Computed values

Compound & Symmetry & System & Theory & Remark & Result \\
\hline
CaMg2N2 & P-3m1 & holes & HSE06 with spin–orbit coupling & - & Seebeck coefficient at 900 K (doping 1e+18 per cm³) 789 μV/K; Seebeck coefficient at 900 K (doping 1e+19 per cm³) 591 μV/K; Seebeck coefficient at 900 K (doping 1e+20 per cm³) 395 μV/K; Seebeck coefficient at 900 K (doping 1e+21 per cm³) 214 μV/K \\
AgCdGaTe3 (silver cadmium gallium telluride) & Cm, No. 8 & conduction electrons & r²SCAN with spin–orbit coupling & The undoped crystal's own electrons and holes change the coefficient by 10 μV/K or more up to 10¹⁸ per cm³ at 600 K and up to 10¹⁹ at 900 K, and the second set's often at heavier doping and lower temperature too. Those values hang on the gap, and on giving electrons and holes the same relaxation time. r2SCAN usually makes a gap too narrow. HSE06 gives these bands a gap of 0.61 eV & Seebeck coefficient at 900 K (doping 1e+18 per cm³) -123 μV/K; Seebeck coefficient at 900 K (doping 1e+19 per cm³) -211 μV/K; Seebeck coefficient at 900 K (doping 1e+20 per cm³) -169 μV/K \\
BaO & P63/mmc & electrons & r²SCAN with spin–orbit coupling & - & Seebeck coefficient at 900 K (doping 1e+18 per cm³) -583 μV/K; Seebeck coefficient at 900 K (doping 1e+19 per cm³) -388 μV/K; Seebeck coefficient at 900 K (doping 1e+20 per cm³) -217 μV/K; Seebeck coefficient at 900 K (doping 1e+21 per cm³) -104 μV/K \\
Y3CuSnS7 (yttrium copper tin sulfide) & P6_3, No. 173 & valence-band holes & HSE06 with spin–orbit coupling & - & Seebeck coefficient at 900 K (doping 1e+18 per cm³) 704 μV/K; Seebeck coefficient at 900 K (doping 1e+19 per cm³) 506 μV/K; Seebeck coefficient at 900 K (doping 1e+20 per cm³) 309 μV/K; Seebeck coefficient at 900 K (doping 1e+21 per cm³) 123 μV/K \\
SrTiO3 & P4mm & holes & r²SCAN with spin–orbit coupling & - & Seebeck coefficient at 900 K (doping 1e+18 per cm³) 840 μV/K; Seebeck coefficient at 900 K (doping 1e+19 per cm³) 642 μV/K; Seebeck coefficient at 900 K (doping 1e+20 per cm³) 444 μV/K; Seebeck coefficient at 900 K (doping 1e+21 per cm³) 249 μV/K \\
Cs3CdCl5 (cesium cadmium chloride) & I4/mcm, No. 140 & valence-band holes & HSE06 with spin–orbit coupling & The holes are so heavy that they may hop rather than move in bands, which the calculation assumes & Seebeck coefficient at 900 K (doping 1e+18 per cm³) 807 μV/K; Seebeck coefficient at 900 K (doping 1e+19 per cm³) 608 μV/K; Seebeck coefficient at 900 K (doping 1e+20 per cm³) 409 μV/K; Seebeck coefficient at 900 K (doping 1e+21 per cm³) 207 μV/K \\
Sr4Al6MoO16 & I-4m2 & holes & r²SCAN with spin–orbit coupling & - & Seebeck coefficient at 900 K (doping 1e+18 per cm³) 712 μV/K; Seebeck coefficient at 900 K (doping 1e+19 per cm³) 514 μV/K; Seebeck coefficient at 900 K (doping 1e+20 per cm³) 317 μV/K; Seebeck coefficient at 900 K (doping 1e+21 per cm³) 131 μV/K \\
Mg2CdTe3 (magnesium cadmium telluride) & Cc, No. 9 & valence-band holes & HSE06 with spin–orbit coupling & - & Seebeck coefficient at 900 K (doping 1e+18 per cm³) 668 μV/K; Seebeck coefficient at 900 K (doping 1e+19 per cm³) 470 μV/K; Seebeck coefficient at 900 K (doping 1e+20 per cm³) 276 μV/K; Seebeck coefficient at 900 K (doping 1e+21 per cm³) 105 μV/K \\